Calculated properties

Task: estimate the r2SCAN with spin–orbit coupling result for p-type conduction in monoclinic CaGe2O5.
Answer: Seebeck coefficient at 600 K and a carrier concentration of 1e+18 cm⁻³ 783 μV/K, Seebeck coefficient at 600 K and a carrier concentration of 1e+19 cm⁻³ 585 μV/K, Seebeck coefficient at 600 K and a carrier concentration of 1e+20 cm⁻³ 386 μV/K and Seebeck coefficient at 600 K and a carrier concentration of 1e+21 cm⁻³ 191 μV/K

Q: What does r2SCAN with spin–orbit coupling give for electrons in the conduction band of RbNbB2O6 (Pmn21)?
A: The Seebeck coefficient at 600 K and a carrier concentration of 1e+18 cm⁻³ is -655 μV/K, the Seebeck coefficient at 600 K and a carrier concentration of 1e+19 cm⁻³ is -458 μV/K, the Seebeck coefficient at 600 K and a carrier concentration of 1e+20 cm⁻³ is -268 μV/K and the Seebeck coefficient at 600 K and a carrier concentration of 1e+21 cm⁻³ is -106 μV/K.

Q: What does HSE06 with spin–orbit coupling give for p-type conduction in B1 potassium hydride?
A: The Seebeck coefficient at 600 K and a carrier concentration of 1e+18 cm⁻³ is 858 μV/K, the Seebeck coefficient at 600 K and a carrier concentration of 1e+19 cm⁻³ is 659 μV/K, the Seebeck coefficient at 600 K and a carrier concentration of 1e+20 cm⁻³ is 461 μV/K and the Seebeck coefficient at 600 K and a carrier concentration of 1e+21 cm⁻³ is 266 μV/K.

Task: estimate the r2SCAN with spin–orbit coupling result for electrons in the conduction band of In4S3 (Pnnm) (remark: The undoped crystal's own electrons and holes change the coefficient by 10 μV/K or more up to 10¹⁸ per cm³ at 900 K, and the second set's often at heavier doping and lower temperature too. Those values hang on the gap, and on giving electrons and holes the same relaxation time. r2SCAN usually makes a gap too narrow. HSE06 gives these bands a gap of 1.03 eV).
Answer: Seebeck coefficient at 600 K and a carrier concentration of 1e+18 cm⁻³ -424 μV/K, Seebeck coefficient at 600 K and a carrier concentration of 1e+19 cm⁻³ -235 μV/K and Seebeck coefficient at 600 K and a carrier concentration of 1e+20 cm⁻³ -115 μV/K

Task: estimate the r2SCAN with spin–orbit coupling result for p-type conduction in FeRuTe4 (P2/m) (remark: The undoped crystal's own electrons and holes change the coefficient by 10 μV/K or more up to 10¹⁹ per cm³ at 600 K and up to 10²⁰ at 900 K, and the second set's often at heavier doping and lower temperature too. Those values hang on the gap, and on giving electrons and holes the same relaxation time. r2SCAN usually makes a gap too narrow).
Answer: Seebeck coefficient at 600 K and a carrier concentration of 1e+18 cm⁻³ 226 μV/K, Seebeck coefficient at 600 K and a carrier concentration of 1e+19 cm⁻³ 326 μV/K, Seebeck coefficient at 600 K and a carrier concentration of 1e+20 cm⁻³ 169 μV/K and Seebeck coefficient at 600 K and a carrier concentration of 1e+21 cm⁻³ 72 μV/K

Task: estimate the HSE06 with spin–orbit coupling result for electrons in the conduction band of In3VO7 (Cmcm).
Answer: Seebeck coefficient at 600 K and a carrier concentration of 1e+18 cm⁻³ -704 μV/K, Seebeck coefficient at 600 K and a carrier concentration of 1e+19 cm⁻³ -506 μV/K, Seebeck coefficient at 600 K and a carrier concentration of 1e+20 cm⁻³ -312 μV/K and Seebeck coefficient at 600 K and a carrier concentration of 1e+21 cm⁻³ -136 μV/K

Q: What does r2SCAN with spin–orbit coupling give for electrons in Pt5TlAs (P4/mmm) (remark: The undoped crystal's own electrons and holes change the coefficient by 10 μV/K or more up to 10²¹ per cm³ at 300 K, up to 10²¹ at 600 K and up to 10²¹ at 900 K, and the second set's often at heavier doping and lower temperature too. Those values hang on the overlap, and on giving electrons and holes the same relaxation time. r2SCAN can close a real gap. HSE06 gives these bands no gap)?
A: The Seebeck coefficient at 600 K and a carrier concentration of 1e+18 cm⁻³ is -4 μV/K, the Seebeck coefficient at 600 K and a carrier concentration of 1e+19 cm⁻³ is -5 μV/K, the Seebeck coefficient at 600 K and a carrier concentration of 1e+20 cm⁻³ is -6 μV/K and the Seebeck coefficient at 600 K and a carrier concentration of 1e+21 cm⁻³ is -15 μV/K.

Q: What does HSE06 with spin–orbit coupling give for electrons in the conduction band of AgInGeTe4 (I-4)?
A: The Seebeck coefficient at 600 K and a carrier concentration of 1e+18 cm⁻³ is -577 μV/K, the Seebeck coefficient at 600 K and a carrier concentration of 1e+19 cm⁻³ is -382 μV/K, the Seebeck coefficient at 600 K and a carrier concentration of 1e+20 cm⁻³ is -209 μV/K and the Seebeck coefficient at 600 K and a carrier concentration of 1e+21 cm⁻³ is -86 μV/K.

Q: What does HSE06 with spin–orbit coupling give for electrons in CaPbO3 (Pnma)?
A: The Seebeck coefficient at 600 K and a carrier concentration of 1e+18 cm⁻³ is -472 μV/K, the Seebeck coefficient at 600 K and a carrier concentration of 1e+19 cm⁻³ is -277 μV/K and the Seebeck coefficient at 600 K and a carrier concentration of 1e+20 cm⁻³ is -110 μV/K.

Task: estimate the r2SCAN with spin–orbit coupling result for p-type conduction in BiMg2ScO6 (R3).
Answer: Seebeck coefficient at 600 K and a carrier concentration of 1e+18 cm⁻³ 872 μV/K, Seebeck coefficient at 600 K and a carrier concentration of 1e+19 cm⁻³ 673 μV/K, Seebeck coefficient at 600 K and a carrier concentration of 1e+20 cm⁻³ 475 μV/K and Seebeck coefficient at 600 K and a carrier concentration of 1e+21 cm⁻³ 279 μV/K

Task: estimate the r2SCAN with spin–orbit coupling result for p-type conduction in SbSe2 (C2/m) (remark: The undoped crystal's own electrons and holes change the coefficient by 10 μV/K or more up to 10¹⁹ per cm³ at 900 K, and the second set's often at heavier doping and lower temperature too. Those values hang on the gap, and on giving electrons and holes the same relaxation time. r2SCAN usually makes a gap too narrow. HSE06 gives these bands a gap of 1.14 eV).
Answer: Seebeck coefficient at 600 K and a carrier concentration of 1e+18 cm⁻³ 702 μV/K, Seebeck coefficient at 600 K and a carrier concentration of 1e+19 cm⁻³ 506 μV/K, Seebeck coefficient at 600 K and a carrier concentration of 1e+20 cm⁻³ 309 μV/K and Seebeck coefficient at 600 K and a carrier concentration of 1e+21 cm⁻³ 120 μV/K

Task: estimate the r2SCAN with spin–orbit coupling result for electrons in the conduction band of CdZn2Te3 (Cc).
Answer: Seebeck coefficient at 600 K and a carrier concentration of 1e+18 cm⁻³ -300 μV/K, Seebeck coefficient at 600 K and a carrier concentration of 1e+19 cm⁻³ -130 μV/K and Seebeck coefficient at 600 K and a carrier concentration of 1e+20 cm⁻³ -63 μV/K

Task: estimate the r2SCAN with spin–orbit coupling result for electrons in the conduction band of ScSb3Te6 (R-3m) (remark: The undoped crystal's own electrons and holes change the coefficient by 10 μV/K or more up to 10¹⁸ per cm³ at 600 K and up to 10¹⁹ at 900 K, and the second set's often at heavier doping and lower temperature too. Those values hang on the gap, and on giving electrons and holes the same relaxation time. r2SCAN usually makes a gap too narrow. HSE06 gives these bands a gap of 0.87 eV).
Answer: Seebeck coefficient at 600 K and a carrier concentration of 1e+18 cm⁻³ -525 μV/K, Seebeck coefficient at 600 K and a carrier concentration of 1e+19 cm⁻³ -416 μV/K, Seebeck coefficient at 600 K and a carrier concentration of 1e+20 cm⁻³ -226 μV/K and Seebeck coefficient at 600 K and a carrier concentration of 1e+21 cm⁻³ -83 μV/K

Task: estimate the r2SCAN with spin–orbit coupling result for electrons in Ag2HgSnTeS3 (Cm) (remark: The undoped crystal's own electrons and holes change the coefficient by 10 μV/K or more up to 10¹⁸ per cm³ at 300 K, up to 10¹⁹ at 600 K and up to 10¹⁹ at 900 K, and the second set's often at heavier doping and lower temperature too. Those values hang on the gap, and on giving electrons and holes the same relaxation time. r2SCAN usually makes a gap too narrow. HSE06 gives these bands a gap of 0.66 eV).
Answer: Seebeck coefficient at 600 K and a carrier concentration of 1e+18 cm⁻³ -83 μV/K, Seebeck coefficient at 600 K and a carrier concentration of 1e+19 cm⁻³ -107 μV/K and Seebeck coefficient at 600 K and a carrier concentration of 1e+20 cm⁻³ -53 μV/K

Q: What does HSE06 with spin–orbit coupling give for p-type conduction in La3YS6 (R-3)?
A: The Seebeck coefficient at 600 K and a carrier concentration of 1e+18 cm⁻³ is 713 μV/K, the Seebeck coefficient at 600 K and a carrier concentration of 1e+19 cm⁻³ is 516 μV/K, the Seebeck coefficient at 600 K and a carrier concentration of 1e+20 cm⁻³ is 321 μV/K and the Seebeck coefficient at 600 K and a carrier concentration of 1e+21 cm⁻³ is 145 μV/K.

Task: estimate the r2SCAN with spin–orbit coupling result for electrons in the conduction band of Cu3AsS4 (P-43m) (remark: The undoped crystal's own electrons and holes change the coefficient by 10 μV/K or more up to 10²¹ per cm³ at 300 K, up to 10²¹ at 600 K and up to 10²¹ at 900 K, and the second set's often at heavier doping and lower temperature too. Those values, of which some even have their sign reversed, hang on the overlap, and on giving electrons and holes the same relaxation time. r2SCAN can close a real gap. HSE06 gives these bands no gap).
Answer: Seebeck coefficient at 600 K and a carrier concentration of 1e+18 cm⁻³ 38 μV/K, Seebeck coefficient at 600 K and a carrier concentration of 1e+19 cm⁻³ 38 μV/K, Seebeck coefficient at 600 K and a carrier concentration of 1e+20 cm⁻³ 37 μV/K and Seebeck coefficient at 600 K and a carrier concentration of 1e+21 cm⁻³ 22 μV/K